r2SCAN+rVV10 run on Bi2SbTe3 (P-3m1) (remark: metallic, and in good metals electrons carry most of the heat) finished: B/G = 1.59, longitudinal sound velocity = 2.81 km s⁻¹, vt = 1.64 km s⁻¹, average sound velocity = 1.82 km s⁻¹, θD = 167 K, κ_min = 0.32 W/m·K
DFT-r2SCAN run on Al8Ni4Ca (I4/mmm, #139) (remark: metallic, and in good metals electrons carry most of the heat) finished: B/G = 1.41, longitudinal sound velocity = 7.47 km s⁻¹, vt = 4.51 km s⁻¹, average sound velocity = 4.99 km s⁻¹, θD = 613 K, κ_min = 1.6 W/m·K
DFT-r2SCAN run on V2TiB2 (P4/mbm, #127) (remark: metallic, and in good metals electrons carry most of the heat) finished: B/G = 1.31, longitudinal sound velocity = 9.26 km s⁻¹, vt = 5.70 km s⁻¹, average sound velocity = 6.29 km s⁻¹, θD = 859 K, κ_min = 2.4 W/m·K
DFT-r2SCAN run on TaCa2N3 (Cmc21, #36) finished: B/G = 1.81, longitudinal sound velocity = 5.98 km s⁻¹, vt = 3.37 km s⁻¹, average sound velocity = 3.75 km s⁻¹, θD = 461 K, κ_min = 1.2 W/m·K
r2SCAN+rVV10 run on C20H30MnN16O4S2 (P-1, #2) finished: B/G = 3.15, longitudinal sound velocity = 3.64 km s⁻¹, vt = 1.72 km s⁻¹, average sound velocity = 1.94 km s⁻¹, θD = 268 K, κ_min = 0.85 W/m·K
DFT-r2SCAN run on RuY2O6 (P21/c, #14) finished: B/G = 1.85, longitudinal sound velocity = 5.17 km s⁻¹, vt = 2.90 km s⁻¹, average sound velocity = 3.23 km s⁻¹, θD = 411 K, κ_min = 1.1 W/m·K
DFT-r2SCAN run on IrNi2Sr (R-3m, #166) (remark: metallic, and in good metals electrons carry most of the heat) finished: B/G = 2.47, longitudinal sound velocity = 4.15 km s⁻¹, vt = 2.13 km s⁻¹, average sound velocity = 2.38 km s⁻¹, θD = 264 K, κ_min = 0.65 W/m·K
DFT-r2SCAN run on NaCaAlF6·H2O (P21/c) finished: B/G = 2.02, longitudinal sound velocity = 6.24 km s⁻¹, vt = 3.40 km s⁻¹, average sound velocity = 3.80 km s⁻¹, θD = 522 K, κ_min = 1.5 W/m·K